DFT results

BaAu2F8 (#82) | DFT (r2SCAN) | volume of the unit cell (Z = 4) 719.4 Å³ | volume per atom 16.35 Å³
InSbSe3 (#36) | rVV10 | unit cell volume 558.3 Å³ | number of atoms in the cell 20
β1-Cu3Al (Fm-3m) | PET-OMat-S (machine-learned potential) | volume of the unit cell (Z = 4) 198.2 Å³
BaPd2Ag (#166) | DFT (r2SCAN) | volume of the unit cell (hexagonal axes) 299.0 Å³ | number of formula units Z 3 | volume per atom 24.92 Å³
CaSb2Te4 (#166) | hybrid DFT (HSE06) | unit cell volume (hexagonal axes, 21 atoms) 740.9 Å³ | volume per atom 35.28 Å³
HfSeS4 (#2) | r2SCAN+D3(BJ)+SOC | cell volume V 131.6 Å³ | number of atoms in the cell 6
NaLiCrO3 (#1) | PBE+U | unit cell volume (12 atoms) 119.4 Å³
CrRu2Rh6 (#12) | r2SCAN+rVV10 | conventional cell volume 239.7 Å³ | number of formula units Z 2 | volume per atom 13.32 Å³
Pb3Cd2S5 (#139) | r2SCAN+rVV10 | unit cell volume (Z = 2) 478.0 Å³
Y2LuZn6Al6 (#69) | hybrid DFT (HSE06) | unit cell volume 1101 Å³ | number of formula units Z 4 | volume per atom 18.34 Å³
cubic SrHfO3 (Pm-3m) | vdW-DF-cx | conventional cell volume (Z = 1) 69.83 Å³
BaSrMg5Ag5 (#47) | SevenNet-0 (machine-learned potential) | cell volume V 293.1 Å³ | number of formula units Z 1
Cd2Hg2SeS3 (#5) | DFT (r2SCAN) | cell volume (16 atoms) 424.5 Å³ | volume per atom 26.53 Å³
CaC (C2/m) | r2SCAN+rVV10 | unit cell volume 177.8 Å³ | number of atoms in the cell 8
Rb2Mn3Se4 (Ibam) | r2SCAN+rVV10 | unit cell volume 974.5 Å³ | number of atoms in the cell 36
MnFe3Co (#123) | DFT (r2SCAN) | volume of the conventional unit cell (10 atoms) 117.0 Å³